compound & space group & case & method & remark & result \\
\hline
Rh2Ge deposited on SiGe (100) & - & - & r2SCAN with HSE06 band edges & - & electron injection barrier 0.940 eV; hole injection barrier 0.0946 eV \\
ScCsSe2 & R-3m & - & r2SCAN+rVV10 & - & theoretical minimum vertical gap between the valence and conduction bands 2.37 eV \\
NaClO4·2H2O & P-1 & - & r2SCAN+rVV10 & - & single-crystal elastic constant C45 1.2 GPa; single-crystal elastic constant C46 -3.1 GPa; single-crystal elastic constant C56 0.5 GPa \\
HgCuSeBr & Pmma & substitutional F impurity at the Se site (FSe), reservoirs: phases into which the host would decompose & r2SCAN+rVV10 with HSE06 band edges & - & formation energy (charge +1, Fermi level at VBM) 0.87 eV; formation energy (charge 0, Fermi level at VBM) 1.16 eV; formation energy (charge -1, Fermi level at VBM) 2.04 eV; formation energy (charge -2, Fermi level at VBM) 4.12 eV; formation energy (charge -3, Fermi level at VBM) 6.02 eV \\
monoclinic Bi2Se3O10 (110)/α-CaF2 (111) interface & - & - & r2SCAN+rVV10 & - & work of separation (WoS) 0.34 J m-2; smallest cross-interface atomic separation 2.18 Å; interface dipole 0.41 eV \\
Mo (110)–zircon-structured ZrSiO4 (101) interface & - & - & r2SCAN+rVV10 & this method failed a lab check: a work of adhesion's change between two substrates & interfacial cleavage energy 1.74 J m-2; work of adhesion Wad (at most 2γ_metal) 1.74 J m-2; contact angle θ 119 degrees \\
MnHfGe & P-62m & (20-21) surface plane & r2SCAN & - & specific surface energy 1.91 J m-2 \\
Sr6GeO8 & Fm-3m & - & r2SCAN & - & vibrational free energy at 50 K 48 meV atom⁻¹; vibrational free energy at 100 K 46 meV atom⁻¹; vibrational free energy at 200 K 33 meV atom⁻¹; vibrational free energy at 298 K 12 meV atom⁻¹; vibrational free energy at 600 K -94 meV atom⁻¹; vibrational free energy at 1000 K -292 meV atom⁻¹ \\
ordered Mg0.875Zn0.125Ga2SiAs4 & I-42m & (211) surface plane & r2SCAN & may be polar & specific surface energy 0.88 J m-2 \\
C13H18N4O2 & P-1 & - & HSE06 & - & theoretical bandgap energy 4.85 eV \\
Nb2LaBaO3N3 & Pmc2_1 & (210) surface plane & r2SCAN & - & surface ionisation energy 5.44 eV \\
NpAg2Br5 & P1 & - & r2SCAN+rVV10 & - & electron effective mass mn* (density of states) 11 mₑ; 300 K effective density of conduction-band states NC 8.8e+20 per cm³; splitting between the lowest CB and the next like-spin CB 0.01 eV; exchange splitting between the conduction band minima of the two spin channels 0.26 eV; effective mass (holes) 8.9 mₑ; density of states effective mass of holes 7.3 mₑ \\
MnH2CPO6 & C2/m & - & HSE06 & - & theoretical bandgap energy 4.52 eV \\
MgCuP & F-43m & - & PBEsol+D3(BJ) & - & harmonic mean of the directional hole effective masses 0.239 mₑ; Voigt–Reuss–Hill shear modulus 47.12 GPa; polycrystalline Young's modulus (Hill) 121.8 GPa; C11 155.7 GPa; C12 69.12 GPa \\
V6CuO15 & P-1 & (001) surface plane, Cu-terminated, with 2 O, half a plane of O and 2 O beneath & r2SCAN & - & electron work function 5.84 eV \\
amorphous Si58C19H16O7 at 2.292 g/cm³ & - & - & r2SCAN+rVV10 & a learned potential made the glass; this method failed its lab check; its conductivities tend to be low & 600 K thermal conductivity by the Allen-Feldman (AF) method 0.753 W/m-K \\
Co2P3O10 & C2/c & - & r2SCAN+U & has imaginary modes & largest imaginary phonon frequency -171 1/cm \\
HfZr2Ni4Sb4 & I-42m & electrons & r2SCAN + SOC & The undoped crystal's own electrons and holes change the coefficient by 10 μV/K or more up to 10¹⁸ per cm³ at 600 K and up to 10¹⁹ at 900 K, and the second set's often at heavier doping and lower temperature too. Those values hang on the gap, and on giving electrons and holes the same relaxation time. HSE06 gives these bands a gap of 0.82 eV & S (600 K, doping 1e+18 cm⁻³) -630 μV K⁻¹; S (600 K, doping 1e+19 cm⁻³) -470 μV K⁻¹; S (600 K, doping 1e+20 cm⁻³) -276 μV K⁻¹; S (600 K, doping 1e+21 cm⁻³) -107 μV K⁻¹ \\
PdIrTe3 & Cmc21 & - & r2SCAN & doubtful: two programs disagree under PBEsol & formation energy from the elements -0.33 eV atom⁻¹ \\
SnSrNaK & F-43m & using the KNaCaSn cell parameters & TASK & - & theoretical direct band gap 2.261 eV \\
Ni7Cr & P-6m2 & - & r2SCAN & - & closest Ni–Ni contact distance 2.42 Å; shortest Cr–Ni bond length 2.49 Å \\
Ca2Ag3Zn2 & C2/m & - & r2SCAN & - & shortest Ag–Zn bond length 2.69 Å; shortest Ca–Zn bond length 3.00 Å \\
CaPuO2I & P21/m & - & r2SCAN+U & - & Pu-projected spin moment magnitude from a calculation with spin-orbit coupling 4.04 μB \\
CrGaIn2O6 & R3 & - & r2SCAN+U & - & ΘCW 3.8 K \\